r²SCAN+U run on potassium strontium hexanitrocuprate(II) (K2SrCu(NO2)6) [Fmmm] finished: electric field gradient (EFG) Vzz at potassium nuclei = -0.52 ×10²¹ V/m², asymmetry parameter of the electric field gradient at K = 0.64, unsigned quadrupole coupling constant (QCC) of K = 0.763 MHz, position of the highest-frequency peak in the potassium NQR spectrum = 0.407 MHz, electric field gradient (EFG) Vzz at strontium nuclei = -2.61 ×10²¹ V/m², asymmetry parameter of the electric field gradient at Sr = 0.24
r²SCAN shifted to the HSE06 gap run on Ba6Ca6Mg(CO3)13 [R3] finished: real part of the refractive index at 589 nm with the electric field perpendicular to c = 1.72, index of refraction for c-polarized light (589 nm) = 1.57 [experiment: Ba6Ca6Mg(CO3)13 (benstonite, R-3): refractive index = 1.69 (at 589 nm, in the basal plane), refractive index = 1.523 (at 589 nm, along c)]
r²SCAN+U+rVV10 run on Ni(NH3)2C2O4 [C2/c] finished: average Bader charge of Ni = 1.32 e, average Bader charge of C = 1.73 e, average Bader charge of O = -1.25 e, average Bader charge of N = -1.18 e, average Bader charge of H = 0.43 e
r²SCAN+rVV10 run on Gd2BiI2 [P-3m1], (0001) surface finished: surface energy per unit area = 0.11 J/m^2
r²SCAN+rVV10 run on K4Ac3PuS8 [R-3m] finished: μ_0M_s = 0.12 T
r²SCAN+rVV10 run on Ac2SiCl2 [P-3m1] finished: first-order pressure coefficient of the electronic gap = -9.8 meV/GPa, calculated band gap volume deformation potential = 0.49 eV, calculated aV (lowest direct gap) = 0.87 eV, bulk modulus = 49.9 GPa
r2SCAN run on B1 gadolinium mononitride(1 0 0) slab finished: E_vac − EF = 2.82 eV
r2SCAN run on Sc5Sb [Cmmm] finished: imaginary part of the interband dielectric function at 0.5 eV = 62, imaginary part of the interband dielectric function at 0.75 eV = 49, imaginary part of the interband dielectric function at 1 eV = 34, imaginary part of the interband dielectric function at 1.25 eV = 20, imaginary part of the interband dielectric function at 1.5 eV = 15, imaginary part of the interband dielectric function at 2 eV = 12